Computed values

Q: What does r²SCAN give for Mg2Al4Si5O18 (space group Cccm)?
A: The α_e is 2.00, the electron polaron binding energy is 184 meV, the electron polaron effective mass is 0.75 m0, the Fröhlich coupling constant α for holes is 6.30 and the mean longitudinal optical phonon energy is 89 meV.

Q: What does r²SCAN give for CmIn (space group P4/mmm)?
A: The Cm 6d electron count per atom (filled states) is 2.3, the band center ε_6d − E_F of occupied Cm states is -1.97 eV, the Cm 5f electron count per atom (filled states) is 7.1, the band center ε_5f − E_F of occupied Cm states is -3.78 eV, the 5s-projected electron count per In site in the occupied bands is 1.1 and the indium 5s band centre (filled states only, Fermi level at zero) is -5.42 eV.

Q: What does HSE06 give for LiBiSe2 (space group P-3m1)?
A: The calculated minimum direct band gap is 1.63 eV.

Task: estimate the PBEsol+DMFT result for HfNbO6Sr2 (space group P4/mmm, #123).
Answer: largest local d moment surviving at long times in the paramagnet 0.370 μB, largest instantaneous d-shell magnetic moment 1.495 μB and quasiparticle mass enhancement 1.392

Q: What does r2SCAN+rVV10 give for Co3RhTe8 (space group C2/m, #12)?
A: The orbital-resolved DOS at E_F for Co 3d (eV⁻¹ per Co atom) is 0.50, the orbital-resolved DOS at E_F for Rh 4d (eV⁻¹ per Rh atom) is 0.29, the orbital-resolved DOS at E_F for Te 5s (eV⁻¹ per Te atom) is 0.012 and the orbital-resolved DOS at E_F for Te 5p (eV⁻¹ per Te atom) is 0.41.

Q: What does r²SCAN give for GaMgSrZn2 (space group I4mm, #107)?
A: The resistivity × MFP, worst axis is 14.0 ×10⁻¹⁶ Ω m².

Task: estimate the r²SCAN result for U4Ru7As6 (space group Im-3m).
Answer: formation energy per atom -0.7 eV/atom

Task: estimate the r2SCAN shifted to the HSE06 gap result for CsSn (space group P-43n, #218).
Answer: refractive index extrapolated to infinite wavelength 2.83, high-frequency dielectric constant 8.00, RI at 589 nm 4.16, direct absorption edge (α = 1 μm⁻¹) 1.61 eV, calculated energy difference ΔE (absorption onset minus band gap) 0.00 eV and direct absorption edge (α = 10 μm⁻¹) 2.03 eV

Task: estimate the PET-OMat-S (machine-learned potential) result for CaAuPdGe2 (space group I-4m2).
Answer: lowest Γ-point phonon frequency excluding acoustic modes (imaginary reported as negative) 43.66 cm⁻¹

Q: What does r2SCAN+rVV10 give for NpSe8Tl4Y3 (space group R-3m, #166)?
A: The electron effective mass in the ab plane is 0.61 m0 and the electron effective mass along the c axis is 4.5 m0.

Task: estimate the r2SCAN with spin–orbit coupling result for Ca3O6Rh (space group R-3, #148).
Answer: magnetic anisotropy energy density 0.58 MJ/m³ and E_MAE 0.49 meV per magnetic atom

Task: estimate the r2SCAN with HSE06 band edges result for Zn on Cd's site in CdZnS2 (space group P-4m2) (in the growth that favours it most).
Answer: formation energy (E_F = E_g/2) 0.00 eV